Calculations on orthorhombic In4Mg5Sn2 (Pbam, No. 55) with r²SCAN yield a unit-cell volume (Z = 2) of 527.1 Å³ and a volume per atom of 23.96 Å³.
Calculations on cubic KCdF3 (Pm-3m) with SevenNet-l3i5+D3(BJ) (machine-learned potential) yield a unit-cell volume (5 atoms) of 87.46 Å³.
Calculations on monoclinic Ag2STe2 (C2/m, No. 12) with r2SCAN+rVV10 yield a unit-cell volume (20 atoms) of 535.0 Å³.
Calculations on monoclinic As6K2Si3Sn (C2/c, No. 15) with r²SCAN yield a unit-cell volume (96 atoms) of 2573 Å³.
With PW91, we obtain for B2 CaCd (Pm-3m, No. 221) a unit-cell volume of 56.34 Å³ and a number of formula units Z of 1.
Calculations on monoclinic BiCaI (P21/m, No. 11) with r2SCAN+rVV10 yield a unit-cell volume of 195.0 Å³ and a number of atoms in the cell of 6.
Calculations on orthorhombic BaF4Zn (Cmc21, No. 36) with vdW-DF-cx yield a unit-cell volume (24 atoms) of 355.4 Å³.
With HSE06, we obtain for HfTiVSi2Ge (Pmmn) a unit-cell volume (12 atoms) of 183.8 Å³ and a volume per atom of 15.31 Å³.
Calculations on nantokite (ClCu) with LDA yield a unit-cell volume of 141.3 Å³ and a number of atoms in the cell of 8.
Calculations on monoclinic Mg2S3Te3Zn4 (Cm, No. 8) with vdW-DF-C09 yield a unit-cell volume (Z = 2) of 596.8 Å³.
Calculations on tetragonal GeHfO8Si2 (I-4m2, No. 119) with SevenNet-l3i5 (machine-learned potential) yield a unit-cell volume (24 atoms) of 249.4 Å³.
With WC, we obtain for tetragonal Bi2O2Te (I4/mmm, No. 139) a unit-cell volume of 198.6 Å³ and a number of formula units Z of 2.
Calculations on rhombohedral C5ScTaTi3 (R3m, No. 160) with r²SCAN yield a unit-cell volume (hexagonal axes, Z = 3) of 323.7 Å³.
With r²SCAN, we obtain for cubic HoIn3 (Pm-3m, No. 221) a unit-cell volume (4 atoms) of 96.88 Å³.
With HISS, we obtain for tetragonal Pd6SbY (P4/mmm, No. 123) a unit-cell volume of 132.5 Å³, a number of formula units Z of 1 and a volume per atom of 16.56 Å³.
With PBEsol, we obtain for monoclinic AgInSeTe (C2, No. 5) a unit-cell volume of 481.4 Å³ and a number of formula units Z of 4.
With r²SCAN, we obtain for Mg2SnGeP4 (I-4) a unit-cell volume of 376.5 Å³ and a number of formula units Z of 2.
Calculations on Zr2RuSi2 (C2/m) with r²SCAN yield a unit-cell volume (Z = 4) of 339.0 Å³.
Calculations on ZnSO4 (F-43m) with PBE+D3(BJ) yield a unit-cell volume of 489.9 Å³ and a number of atoms in the cell of 24.
Calculations on K2ZnGe3 (P6/mmm) with r²SCAN yield a unit-cell volume of 330.1 Å³ and a number of atoms in the cell of 12.
With PBE, we obtain for KCaF3 (Pm-3m) a unit-cell volume (Z = 1) of 90.01 Å³.
Calculations on hexagonal C3CdHf4 (P63/mmc, No. 194) with PET-OMAD-S (machine-learned potential) yield a unit-cell volume of 235.9 Å³ and a number of formula units Z of 2.
Calculations on orthorhombic InNa3O8V2 (Pnnm, No. 58) with r²SCAN yield a unit-cell volume (Z = 2) of 366.2 Å³.
Calculations on tetragonal Cu3Ge (I4/mmm, No. 139) with PBEsol yield a unit-cell volume (8 atoms) of 97.76 Å³.